1. Fr2TcF6 (space group Fm-3m): r²SCAN E_above_hull 6 meV/atom, D$_{calc}$ 5.47 g/cm3, ΔE$_{f}$ with SOC -2.838 eV atom⁻¹
2. GdAt$_{2}$Br (space group No. 12): r2SCAN+rVV10 E_above_hull 24 meV/atom, D$_{calc}$ 6.27 g/cm3, ΔE$_{f}$ with SOC -1.460 eV atom⁻¹
3. C$_{12}$H$_{8}$N$_{2}$O$_{4}$Zn (space group No. 43): r2SCAN+rVV10 E_above_hull 208 meV/atom, cohesive energy per atom 5.29 eV atom⁻¹, D$_{calc}$ 1.87 g/cm3
4. dizinc stannate (Zn$_{2}$SnO$_{4}$) (space group No. 91): r²SCAN E_above_hull 8 meV/atom, cohesive energy per atom 4.24 eV atom⁻¹, D$_{calc}$ 6.42 g/cm3, ΔE$_{f}$ with SOC -1.725 eV atom⁻¹; vs measured: Zn2SnO4 (spinel, Fd-3m): density 6.393 g/cm³ (X-ray density)
5. InCdDyCl$_{6}$ (space group No. 163): r2SCAN+rVV10 (remark: 4f levels left out) E_above_hull 40 meV/atom, D$_{calc}$ 3.71 g/cm3
6. BaCs$_{4}$P$_{6}$O$_{18}$ (space group No. 159): r²SCAN E_above_hull 0.0 meV/atom, cohesive energy per atom 5.17 eV atom⁻¹, D$_{calc}$ 3.58 g/cm3
7. V$_{4}$MgS$_{8}$ (space group No. 216): r²SCAN E_above_hull 11 meV/atom, cohesive energy per atom 4.60 eV atom⁻¹, D$_{calc}$ 3.35 g/cm3
8. U$_{3}$Ba$_{4}$S$_{10}$ (space group No. 139): r2SCAN+rVV10 E_above_hull 96 meV/atom, cohesive energy per atom 5.46 eV atom⁻¹, D$_{calc}$ 5.22 g/cm3, ΔE$_{f}$ with SOC -2.075 eV atom⁻¹
9. KCuHg2Cl8 (space group P-1): r2SCAN+rVV10 E_above_hull 62 meV/atom, cohesive energy per atom 2.40 eV atom⁻¹, D$_{calc}$ 3.95 g/cm3, ΔE$_{f}$ with SOC -0.975 eV atom⁻¹
10. MnMg$_{14}$CaO$_{16}$ (space group No. 47): r2SCAN+U E_above_hull 47 meV/atom, D$_{calc}$ 3.68 g/cm3
11. MnTl$_{2}$GeSe$_{4}$ (space group No. 121): r2SCAN+rVV10 E_above_hull 0.0 meV/atom, cohesive energy per atom 3.45 eV atom⁻¹, D$_{calc}$ 6.74 g/cm3, ΔE$_{f}$ with SOC -0.530 eV atom⁻¹
12. SnBaGe$_{3}$O$_{9}$ (space group No. 188): r²SCAN E_above_hull 7 meV/atom, cohesive energy per atom 5.13 eV atom⁻¹, D$_{calc}$ 4.79 g/cm3, ΔE$_{f}$ with SOC -2.087 eV atom⁻¹
13. Np$_{2}$CeK$_{3}$O$_{9}$ (space group No. 8): r²SCAN E_above_hull 44 meV/atom, cohesive energy per atom 5.70 eV atom⁻¹, D$_{calc}$ 6.08 g/cm3, ΔE$_{f}$ with SOC -3.006 eV atom⁻¹
14. MoAmBa$_{2}$O$_{6}$ (space group No. 12): r2SCAN+U (remark: Two compounds that might be among its lowest competing phases, AmMo5O8 (structure by analogy, space group P2_1/c, with 56 atoms in its primitive cell) and Am4Mo4O11 (structure by analogy, space group Pbam, with 76 atoms in its primitive cell), went uncalculated, so the energy above the hull may be too low) E_above_hull 11 meV/atom
15. C$_{8}$H$_{16}$Br$_{2}$S$_{2}$Se (space group No. 15): r2SCAN+rVV10 E_above_hull 35 meV/atom, cohesive energy per atom 3.99 eV atom⁻¹, D$_{calc}$ 2.20 g/cm3
16. LiAg2CeCl8 (space group P2/m): r2SCAN+rVV10 E_above_hull 41 meV/atom, cohesive energy per atom 3.44 eV atom⁻¹, D$_{calc}$ 3.65 g/cm3